calcium scandate (CaSc2O4) [Fd-3m, No. 227] by r2SCAN => isochoric heat capacity (50 K) 10.5 J/(mol K), isochoric heat capacity (100 K) 44.8 J/(mol K), isochoric heat capacity (200 K) 105.7 J/(mol K), isochoric heat capacity (298 K) 135.8 J/(mol K), isochoric heat capacity (600 K) 163.1 J/(mol K), isochoric heat capacity (1000 K) 170.1 J/(mol K)
Ni4GeSi3 [P21/m] by r2SCAN => vibrational entropy (50 K) 8.8 J/(mol K), vibrational entropy (100 K) 45.6 J/(mol K), vibrational entropy (200 K) 130.4 J/(mol K), vibrational entropy (298 K) 196.8 J/(mol K), vibrational entropy (600 K) 327.2 J/(mol K), vibrational entropy (1000 K) 427.2 J/(mol K)
TiMoPtAl5 [Pmm2, No. 25] by PBEsol+DMFT => electronic heat capacity coefficient γ 12.416 mJ/(mol K²)
ScVB4 [P6/mmm, No. 191] by PBEsol+DMFT => electronic heat capacity coefficient γ 3.600 mJ/(mol K²)
ordered MoSe1.5S0.5 [P3m1, No. 156] by r²SCAN+rVV10 => isochoric heat capacity (50 K) 12.3 J/(mol K), isochoric heat capacity (100 K) 35.4 J/(mol K), isochoric heat capacity (200 K) 59.4 J/(mol K), isochoric heat capacity (298 K) 66.9 J/(mol K), isochoric heat capacity (600 K) 72.9 J/(mol K), isochoric heat capacity (1000 K) 74.1 J/(mol K)
Ni12AlP3 [P4/mmm, No. 123] by PBEsol+DMFT => electronic heat capacity coefficient γ 26.48 mJ/(mol K²)
LiNb3O8 [Cm] by r2SCAN => isochoric heat capacity (50 K) 32 J/(mol K), isochoric heat capacity (100 K) 95 J/(mol K), isochoric heat capacity (200 K) 181 J/(mol K), isochoric heat capacity (298 K) 226 J/(mol K), isochoric heat capacity (600 K) 275 J/(mol K), isochoric heat capacity (1000 K) 289 J/(mol K)
Nb4Ni2N [Fd-3m, No. 227] by r2SCAN => energy above hull 0.0 meV/atom, cohesive energy 6.33 eV/atom, states at Fermi level 0.58 per eV per atom, unenhanced Sommerfeld coefficient 9.52 mJ/(mol K²), density 8.59 g/cm³
CaPt5Sb2 [Immm] by r2SCAN => energy above hull 137 meV/atom, cohesive energy 4.94 eV/atom, states at Fermi level 0.74 per eV per atom, unenhanced Sommerfeld coefficient 14.08 mJ/(mol K²), density 13.34 g/cm³, formation energy with spin-orbit coupling -0.456 eV/atom
ordered ZnTe0.25Se0.75 [P-43m, No. 215] by r²SCAN+rVV10 => vibrational entropy (50 K) 10.4 J/(mol K), vibrational entropy (100 K) 28.2 J/(mol K), vibrational entropy (200 K) 56.0 J/(mol K), vibrational entropy (298 K) 74.4 J/(mol K), vibrational entropy (600 K) 108.4 J/(mol K), vibrational entropy (1000 K) 133.6 J/(mol K)
ScNiGa3 [Pnma, No. 62] by r2SCAN => energy above hull 33 meV/atom, cohesive energy 3.99 eV/atom, states at Fermi level 0.39 per eV per atom, unenhanced Sommerfeld coefficient 4.65 mJ/(mol K²), density 6.55 g/cm³
CaIrO3-type sodium zinc fluoride (NaZnF3) by r2SCAN => vibrational entropy (50 K) 7.5 J/(mol K), vibrational entropy (100 K) 32.5 J/(mol K), vibrational entropy (200 K) 86.0 J/(mol K), vibrational entropy (298 K) 127.5 J/(mol K), vibrational entropy (600 K) 208.5 J/(mol K), vibrational entropy (1000 K) 271.0 J/(mol K)
SrMg2Pd [Cmcm, No. 63] by r2SCAN => energy above hull 0.0 meV/atom, cohesive energy 2.77 eV/atom, states at Fermi level 0.60 per eV per atom, unenhanced Sommerfeld coefficient 5.60 mJ/(mol K²), density 3.97 g/cm³
Fe2Sc3B2N3 [I4/mmm, No. 139] by r2SCAN => energy above hull 111 meV/atom, cohesive energy 6.13 eV/atom, states at Fermi level 0.25 per eV per atom, unenhanced Sommerfeld coefficient 5.8 mJ/(mol K²), density 4.95 g/cm³
SrPt2In2 [P21/m] by r2SCAN => energy above hull 0.0 meV/atom, cohesive energy 4.40 eV/atom, states at Fermi level 0.45 per eV per atom, unenhanced Sommerfeld coefficient 5.35 mJ/(mol K²), density 10.02 g/cm³, formation energy with spin-orbit coupling -0.781 eV/atom
MgSbF6 [R-3, No. 148] by r2SCAN => vibrational entropy (50 K) 20.0 J/(mol K), vibrational entropy (100 K) 64.8 J/(mol K), vibrational entropy (200 K) 148.8 J/(mol K), vibrational entropy (298 K) 213.6 J/(mol K), vibrational entropy (600 K) 342.4 J/(mol K), vibrational entropy (1000 K) 441.6 J/(mol K)
ZrRhCu2 [I4/mmm, No. 139] by r2SCAN => energy above hull 2 meV/atom, cohesive energy 5.17 eV/atom, states at Fermi level 0.33 per eV per atom, unenhanced Sommerfeld coefficient 3.12 mJ/(mol K²), density 9.23 g/cm³
MgHg2CdTe4 [I-42m] by r²SCAN+rVV10 => vibrational entropy (50 K) 98.4 J/(mol K), vibrational entropy (100 K) 191.2 J/(mol K), vibrational entropy (200 K) 312.0 J/(mol K), vibrational entropy (298 K) 388.0 J/(mol K), vibrational entropy (600 K) 525.6 J/(mol K), vibrational entropy (1000 K) 627.2 J/(mol K)
Ni2CuAuTe8 [C2/m, No. 12] by PBEsol+DMFT => electronic heat capacity coefficient γ 17.75 mJ/(mol K²)
CaCo3Si2 [Imma, No. 74] by r2SCAN => energy above hull 52 meV/atom, cohesive energy 4.67 eV/atom, states at Fermi level 0.42 per eV per atom, unenhanced Sommerfeld coefficient 5.88 mJ/(mol K²), density 5.57 g/cm³
Y6Cu2N [P21/c, No. 14] by r2SCAN => energy above hull 20 meV/atom, cohesive energy 4.67 eV/atom, states at Fermi level 0.88 per eV per atom, unenhanced Sommerfeld coefficient 18.72 mJ/(mol K²), density 5.24 g/cm³
Sc3CoPt2 [P4/mmm, No. 123], biaxial ε∥ = -1.5%, (001) plane by PBEsol+DMFT => electronic heat capacity coefficient γ 12.378 mJ/(mol K²)
KLiTlFeF6 [F-43m, No. 216] by r²SCAN, quasi-harmonic to first order, at constant pressure, with the electrons' part, if any => heat capacity at constant pressure at 300 K by r2SCAN 239 J/(mol K)
NbMnPt2 [P4/mmm, No. 123] by r2SCAN => energy above hull 115 meV/atom, cohesive energy 5.88 eV/atom, states at Fermi level 0.27 per eV per atom, unenhanced Sommerfeld coefficient 2.56 mJ/(mol K²), density 14.67 g/cm³, formation energy with spin-orbit coupling -0.611 eV/atom